Computed values

1. ordered Mg$_{0.25}$Cd$_{0.25}$Zn$_{0.5}$O [No. 156]: MACE-MPA-0 (machine-learned potential) cell volume 214.3 Å³, number of atoms in the cell 16
2. Al3GaP2As2 [Pmm2]: DFT-r2SCAN cell volume (8 atoms) 172.8 Å³, volume per atom 21.60 Å³
3. LiFeTaS$_3$ [No. 156]: r2SCAN+rVV10 cell volume 97.62 Å³, number of atoms in the cell 6
4. AgBiSiSe$_4$ [No. 82]: DFT-HSE06 cell volume (14 atoms) 394.0 Å³, volume per atom 28.14 Å³
5. Te2SO9 [Cmmm]: SevenNet-0 (machine-learned potential) cell volume 322.8 Å³, number of atoms in the cell 24
6. CrH2P3O10·2H2O [P2/c]: r2SCAN+U+rVV10 cell volume 448.8 Å³, number of formula units Z 2, volume per atom 10.20 Å³
7. Cr2TaMoC4 [Cm]: DFT-r2SCAN cell volume 309.8 Å³, number of atoms in the cell 32
8. LaPt$_3$P [No. 129]: DFT-r2SCAN cell volume (Z = 2) 184.7 Å³
9. LiZn$_4$As$_3$ [No. 166]: DFT-PBEsol cell volume (hexagonal axes, 24 atoms) 444.5 Å³
10. Y$_2$Ni$_5$C$_3$ [No. 127]: DFT-r2SCAN cell volume 254.2 Å³, number of formula units Z 2
11. C$_{14}$H$_{16}$N$_2$O$_2$ [No. 15]: r2SCAN+rVV10 cell volume 1176 Å³, number of formula units Z 4
12. MnInAl$_2$ [No. 139]: r2SCAN-L cell volume (Z = 2) 128.0 Å³